We ran r2SCAN on substitutional Sn on the Ge site at the NiGe(101)/Ge(111) interface (1.79×10¹⁴ atoms/cm²) (remark: an idealized interface; this method failed its lab check) and found that its E(impurity at interface) − E(impurity in bulk Ge) is -0.53 eV, its segregation energy E_seg from the NiGe interior is -0.54 eV, its solute partitioning energy from germanium into NiGe is 0.01 eV and its ΔΦBn (doped − undoped) is -0.01 eV.

When Bi12CoO20 in I23 is calculated with r2SCAN+U and HSE06 (remark: signs depend on the cell's orientation), the piezoelectric tensor component e14 is -1.23 C/m².

We ran r2SCAN on monoclinic Ti8S3 (titanium sulfide) in C2/m and found that its magnetic polarization J is 0.005 T and its spin polarization at EF is 3 %.

When a neutral V_{O} center in triclinic Mg2Mn3O7 (magnesium manganese oxide) in P-1 is calculated with r2SCAN, the change in total supercell magnetisation on introducing a vacancy is 0.00 μB.

We ran r2SCAN on cubic Ru6Sr4O18F in I23 and found that its theoretical band gap is 0.00 eV.

We ran r2SCAN on monoclinic Mg8Rh2Zn intermetallic in C2/m and found that its partial DOS of Rh 4d states at EF per eV and Rh atom is 0.24 and its partial DOS of Zn 3d states at EF per eV and Zn atom is 0.004.

When monoclinic Mg3CrI8 (magnesium chromium iodide) in C2/m is calculated with r2SCAN+U+rVV10, the E_f is -1.05 eV atom⁻¹.

We ran optB88-vdW on the (11-20) surface plane of trigonal NaLi2LaP2 (sodium lithium lanthanum phosphide) in P-3m1 (10.7 Å thick layer) (remark: doubtful: it includes the strain energy of another functional's geometry) and found that its specific surface energy is 1.07 J/m2.

We ran r2SCAN+rVV10 on cubic HfO2(111) covered by BaPdS2(110) and found that its interface separation energy is 0.56 J/m2, its minimum atom–atom distance between film and substrate is 2.63 Å and its interface dipole potential is -1.30 eV.

When the (100) surface plane of cubic TlPaO3 (thallium protactinium oxide) in Pm-3m is calculated with r2SCAN+rVV10, the VBM depth below vacuum is 5.64 eV.

We ran r2SCAN with HSE06 band edges on a Tc3Mo electrode on amorphous Al2O3 (remark: a learned potential made the glass; doubtful) and found that its p-type Schottky barrier is 4.207 eV.

When WN glass (atomic ratio W:N = 64:36) is calculated with r2SCAN (remark: a learned potential made the glass), the electrical resistivity at 300 K from the Kubo-Greenwood formula is 239 μΩ cm.

When the (201) surface plane of cubic VGe (vanadium germanide) in P213 is calculated with r2SCAN, the specific surface energy is 1.78 J/m2.

When hexagonal YNi2Al3 intermetallic in P6/mmm is calculated with r2SCAN, the percent a-axis strain at 1% volumetric strain is 0.36 and the percentage change in lattice constant c for a volume change of 1% is 0.29.

We ran HSE06 on a Nb_{Te} center in monoclinic PtTeSe4 in C2/m (remark: further charges may be stable) and found that its (1+/1-) defect level above the top of the valence band is 0.35 eV and its (1+/1-) defect level below the bottom of the conduction band is 0.07 eV.

When monoclinic K3Cu3Nb2S8 (potassium copper niobium sulfide) in C2/c is calculated with r2SCAN+rVV10, the electron effective mass along b is 1.9 m_e, the electron m* at 16° relative to the a–b plane normal is 8.1 m_e and the electron effective mass at 16° from the a axis is 21 m_e.

When free holes in tetragonal Sr2Sb (strontium antimonide) in I4/mmm is calculated with HSE06 with spin–orbit coupling, the thermopower at 300 K for a doping level of 1e+18 cm⁻³ is 5 μV K⁻¹, the thermopower at 300 K for a doping level of 1e+19 cm⁻³ is 7 μV K⁻¹, the thermopower at 300 K for a doping level of 1e+20 cm⁻³ is 29 μV K⁻¹ and the thermopower at 300 K for a doping level of 1e+21 cm⁻³ is 13 μV K⁻¹.

When tetragonal Hg3BeSe4 (mercury beryllium selenide) in I-42m is calculated with HSE06 with spin–orbit coupling, the intrinsic thermopower at 600 K is -480 μV K⁻¹ and the intrinsic thermopower at 900 K is -317 μV K⁻¹.

When tetragonal BaMgAg intermetallic in P4/nmm is calculated with PBEsol, the ρ(300 K) is 35.7 μΩ cm.

We ran r2SCAN on orthorhombic CaAuGa3 intermetallic in Cmcm and found that its maximum ρλ over the transport axes is 15.9 ×10⁻¹⁶ Ω m².

We ran r2SCAN on tetragonal Sr2AuAl7 intermetallic in P4mm and found that its atomic volume is 21.7 Å3/atom.

When monoclinic ScNbS4 (scandium niobium sulfide) in C2/m is calculated with r2SCAN with spin–orbit coupling (remark: The undoped crystal's own electrons and holes change the coefficient by 10 μV/K or more up to 10²⁰ per cm³ at 300 K, up to 10²⁰ at 600 K and up to 10²⁰ at 900 K, and the second set's often at heavier doping and lower temperature too. Those values, of which some even have their sign reversed, hang on the gap, and on giving electrons and holes the same relaxation time. r2SCAN usually makes a gap too narrow. HSE06 gives these bands a gap of 0.32 eV), the intrinsic thermopower at 300 K is -24 μV K⁻¹, the intrinsic thermopower at 600 K is -23 μV K⁻¹ and the intrinsic thermopower at 900 K is -13 μV K⁻¹.

When orthorhombic Sr3Bi2O (strontium bismuth oxide) in Pbam is calculated with r2SCAN (remark: without spin-orbit coupling), the theoretical band gap is 0.00 eV.

When monoclinic CuAsO2 in C2 is calculated with r2SCAN, the electron DOS mass mde is 3.7 m_e, the effective density of states in the conduction band at 300 K is 1.8e+20 cm^-3, the energy separation to the next conduction band is 0.11 eV, the mh is 1.2 m_e, the density of states effective mass of holes is 2.2 m_e and the effective valence band density of states (300 K) is 8.4e+19 cm^-3.

When monoclinic MnSn2Te4 (manganese tin telluride) in C2/m (absolute temperature 300 K) is calculated with r2SCAN+rVV10, the median MFP of heat-carrying phonons is 18 nm, the v_median of heat-carrying phonons is 1.5 km s⁻¹ and the median lifetime of heat-carrying phonons is 10 ps.

We ran r2SCAN on Y3Ga4Al4 in Immm and found that its maximum ρλ over the transport axes is 25.3 ×10⁻¹⁶ Ω m².

We ran HSE06 on F on O's site in CsPbAsO4 in P21/m (site 2e at 0.91 0.25 0.69) and found that its (1+/1-) defect level above the top of the valence band is 2.57 eV and its (1+/1-) defect level below the bottom of the conduction band is 2.16 eV.

We ran r2SCAN on Sc3Pd12Al in P4/mmm and found that its avg. Im ε_inter for λ from 800 to 2500 nm is 21.

When tetragonal Mn2ZrSe4 (manganese zirconium selenide) in P4122 is calculated with r2SCAN shifted to the HSE06 gap, the no(589 nm) is 3.47 and the refractive index n in the crystallographic c direction at λ = 589 nm is 3.37.

When trigonal RbHoSnI6 (rubidium holmium tin iodide) in P312 is calculated with r2SCAN+rVV10 shifted to the HSE06 gap, the n(0) is 2.10, the clamped-ion dielectric permittivity ε(∞) is 4.40, the n(589 nm) is 2.23, the optical anisotropy Δn in the long-wavelength limit is 0.068, the birefringence Δn at 589 nm is 0.104 and the Abbe no. is 11.

We ran vdW-DF-cx on Ba2Lu2O5 in P4/mmm and found that its atomic volume is 17.0 Å3/atom.

We ran RPA@r2SCAN on YNiAuZn in R3m and found that its E_f is -0.48 eV atom⁻¹.